First-principles data

VPO₄·H₂O (C2/c, no. 15); r²SCAN+rVV10; unit cell volume (Z = 4): 343.4 Å³
Ni2Pd4Cu3Sn3 (P3m1); r2SCAN meta-GGA; unit cell volume: 177.3 Å³; number of formula units Z: 1
K2NaYb3S6 (C2/m); HSE06 hybrid DFT; unit cell volume (Z = 2): 600.7 Å³
TiTeSe₂S₂ (P1̄, no. 2); DFT-LDA; unit cell volume (12 atoms): 264.0 Å³
FeMnGd₂Si₂ (P4̄m2, no. 115); DFT (PBEsol); unit cell volume: 105.9 Å³; number of atoms in the cell: 6; volume per atom: 17.65 Å³
HgPdSc₄ (P4/mmm, no. 123); SevenNet-l3i5 (machine-learned potential); unit cell volume (Z = 1): 127.9 Å³
As₂Te₃ (Cm, no. 8); r²SCAN+rVV10; unit cell volume (10 atoms): 303.9 Å³
Ti2TaMo4 (R-3m); DFT (PBEsol); unit cell volume (hexagonal axes, Z = 3): 328.2 Å³
ε-Fe2N-type V₂C; HSE06 hybrid DFT; unit cell volume: 94.99 Å³; number of atoms in the cell: 9; volume per atom: 10.55 Å³
Zr3Ru3VSi2 (P-62m); PET-MAD-S 1.6 (machine-learned potential); unit cell volume (9 atoms): 146.1 Å³; volume per atom: 16.23 Å³
AgAu2Pt (F-43m); DFT (PBEsol); unit cell volume (Z = 4): 262.2 Å³; volume per atom: 16.39 Å³
Ti4TaC4 (I4/m); r²SCAN+rVV10; unit cell volume (18 atoms): 204.7 Å³
InAlF6 (P-31c); r2SCAN meta-GGA; unit cell volume (16 atoms): 192.2 Å³
CuO (P4₂/mmc, no. 131); r²SCAN+D4; unit cell volume (4 atoms): 42.77 Å³; volume per atom: 10.69 Å³
Mg2PSb3 (Cmc21); r²SCANh; unit cell volume: 743.6 Å³; number of formula units Z: 4
Mg₂BaSb₂ (P3̄m1, no. 164); PET-OMat-S+D3(BJ) (machine-learned potential); unit cell volume: 158.5 Å³; number of atoms in the cell: 5; volume per atom: 31.69 Å³
MgCu4Sn (F-43m); DFT (PBE); unit cell volume: 355.4 Å³; number of atoms in the cell: 24
HfSi₃C₄ (P4̄m2, no. 115); GFN1-xTB (tight binding); unit cell volume: 99.97 Å³; number of atoms in the cell: 8
CmHf6N9 (R-3); r2SCAN meta-GGA; unit cell volume (hexagonal axes, 48 atoms): 681.1 Å³
ScGa2CrSe6 (Cm); r²SCAN+rVV10; unit cell volume: 473.2 Å³; number of atoms in the cell: 20; volume per atom: 23.66 Å³
Ni₃Ta (P6₃/mmc, no. 194); optB88-vdW; unit cell volume: 98.46 Å³; number of atoms in the cell: 8
Li4BaZn4 (P-3m1); DFT (PBEsol); unit cell volume: 167.3 Å³; number of atoms in the cell: 9; volume per atom: 18.59 Å³
Fe3Ni3Sb2As (P-6); DFT (PBEsol) (remark: not the ground state); unit cell volume (9 atoms): 125.2 Å³
WMoS3Se (P3m1); GFN1-xTB (tight binding); unit cell volume: 211.9 Å³; number of atoms in the cell: 12